DFT results

orthorhombic YCo2SnC (space group Cmcm) | r²SCAN, for the best-conducting or the mean polarisation | energy of the lowest plasmon for the best-conducting or the mean polarisation 16.40 eV
trigonal PbNb2CCl2 (space group P-3m1) | r²SCAN+rVV10, for the best-conducting or the mean polarisation | energy of the lowest plasmon for the best-conducting or the mean polarisation 10.19 eV
tetragonal SrMg7P (space group I4mm), wavelength: 532, thickness: 10 | PBEsol, for the best-conducting or the mean polarisation | energy of the lowest plasmon for the best-conducting or the mean polarisation 11.50 eV
rhombohedral SrCu2Ge (space group R-3m), wavelength: 633, thickness: 10 | PBEsol, for the best-conducting or the mean polarisation | energy of the lowest plasmon for the best-conducting or the mean polarisation 11.76 eV
cubic CaCdIn6 (space group Fm-3m), wavelength: 532, thickness: 10 | PBEsol, for the best-conducting or the mean polarisation | energy of the lowest plasmon for the best-conducting or the mean polarisation 10.75 eV
Th5SbTe4 (space group I4/m) | r²SCAN, for the best-conducting or the mean polarisation (remark: above a zero of ε1 at 2.18 eV that is too damped to count) | energy of the lowest plasmon for the best-conducting or the mean polarisation 11.84 eV
trigonal BaGe2 (space group P-3m1) | r²SCAN, for the best-conducting or the mean polarisation (remark: above a zero of ε1 at 0.28 eV that is too damped to count) | energy of the lowest plasmon for the best-conducting or the mean polarisation 11.07 eV
BaCuBiAs (space group I4/mmm), wavelength: 555, thickness: 10 | r²SCAN, for the best-conducting or the mean polarisation | energy of the lowest plasmon for the best-conducting or the mean polarisation 2.34 eV
cubic MgPtPb (space group F-43m) | r²SCAN+rVV10, for the best-conducting or the mean polarisation | energy of the lowest plasmon for the best-conducting or the mean polarisation 2.64 eV
orthorhombic NaCaBe4As4 (space group Cmmm) | r²SCAN+rVV10, for the best-conducting or the mean polarisation | energy of the lowest plasmon for the best-conducting or the mean polarisation 1.81 eV
cubic Sr3GeN (space group Pm-3m) | r²SCAN, for the best-conducting or the mean polarisation | energy of the lowest plasmon for the best-conducting or the mean polarisation 6.66 eV
hexagonal BiNbS2 (space group P-6m2) | r²SCAN+rVV10, for the best-conducting or the mean polarisation | energy of the lowest plasmon for the best-conducting or the mean polarisation 19.94 eV
rhombohedral Th2SiP (space group R-3m), wavelength: 633, thickness: 10 | PBEsol, for the best-conducting or the mean polarisation (remark: above a zero of ε1 at 0.87 eV that is too damped to count) | energy of the lowest plasmon for the best-conducting or the mean polarisation 14.96 eV
tetragonal BaCdSb2 (space group I4/mmm) | r²SCAN+rVV10, for the best-conducting or the mean polarisation | energy of the lowest plasmon for the best-conducting or the mean polarisation 11.62 eV
cubic Ti3SnC (space group Pm-3m) | r²SCAN, for the best-conducting or the mean polarisation | energy of the lowest plasmon for the best-conducting or the mean polarisation 9.16 eV
rhombohedral Na2Ag2Sn (space group R-3m), wavelength: 633, thickness: 10 | PBEsol, for the best-conducting or the mean polarisation (remark: above a zero of ε1 at 2.35 eV that is too damped to count) | energy of the lowest plasmon for the best-conducting or the mean polarisation 9.20 eV
tetragonal MgPd4In2Si (space group P4/mmm) | r²SCAN, for the best-conducting or the mean polarisation (remark: above a zero of ε1 at 2.77 eV that is too damped to count) | energy of the lowest plasmon for the best-conducting or the mean polarisation 14.60 eV
orthorhombic Li18Cu5Cl15 (space group Amm2) | r²SCAN, for the best-conducting or the mean polarisation | energy of the lowest plasmon for the best-conducting or the mean polarisation 1.84 eV
tetragonal GaAl (space group P4/mmm) | r²SCAN, for the best-conducting or the mean polarisation | energy of the lowest plasmon for the best-conducting or the mean polarisation 14.71 eV
cubic Li2SnSb (space group Fm-3m) | r²SCAN, for the best-conducting or the mean polarisation | energy of the lowest plasmon for the best-conducting or the mean polarisation 3.86 eV
cubic Y2PdPt (space group Fm-3m) | r²SCAN, for the best-conducting or the mean polarisation | energy of the lowest plasmon for the best-conducting or the mean polarisation 10.64 eV
cubic Li2MgIn (space group F-43m) | r²SCAN, for the best-conducting or the mean polarisation | energy of the lowest plasmon for the best-conducting or the mean polarisation 1.72 eV
cubic Au2ZrAl (space group Fm-3m) | r²SCAN, for the best-conducting or the mean polarisation (remark: above a zero of ε1 at 1.03 eV that is too damped to count) | energy of the lowest plasmon for the best-conducting or the mean polarisation 13.04 eV
cubic PtBeSi (space group F-43m) | r²SCAN, for the best-conducting or the mean polarisation (remark: above a zero of ε1 at 3.32 eV that is too damped to count) | energy of the lowest plasmon for the best-conducting or the mean polarisation 18.82 eV
orthorhombic LiSn (space group Pmma) | r²SCAN, for the best-conducting or the mean polarisation (remark: above a zero of ε1 at 3.61 eV that is too damped to count) | energy of the lowest plasmon for the best-conducting or the mean polarisation 13.53 eV
monoclinic Zr2SeS2 (space group Cc) | r²SCAN, for the best-conducting or the mean polarisation (remark: above a zero of ε1 at 2.01 eV that is too damped to count) | energy of the lowest plasmon for the best-conducting or the mean polarisation 20.08 eV
rhombohedral Nb3Mo3SnSi (space group R3) | r²SCAN+rVV10, for the best-conducting or the mean polarisation | energy of the lowest plasmon for the best-conducting or the mean polarisation 20.64 eV
tetragonal BiGeTe (space group P4/nmm), wavelength: 250, thickness: 10 | r²SCAN, for the best-conducting or the mean polarisation (remark: above a zero of ε1 at 0.62 eV that is too damped to count) | energy of the lowest plasmon for the best-conducting or the mean polarisation 16.07 eV
cubic Zr2C | r²SCAN, for the best-conducting or the mean polarisation | energy of the lowest plasmon for the best-conducting or the mean polarisation 16.48 eV
SrPt2Ge2 (space group I4/mmm), wavelength: 633, thickness: 10 | PBE, for the best-conducting or the mean polarisation | energy of the lowest plasmon for the best-conducting or the mean polarisation 13.58 eV
cubic CuS (space group F-43m) | r²SCAN, for the best-conducting or the mean polarisation | energy of the lowest plasmon for the best-conducting or the mean polarisation 2.50 eV
cubic SrSb2 (space group Fd-3m), wavelength: 532, thickness: 10 | PBEsol, for the best-conducting or the mean polarisation | energy of the lowest plasmon for the best-conducting or the mean polarisation 12.58 eV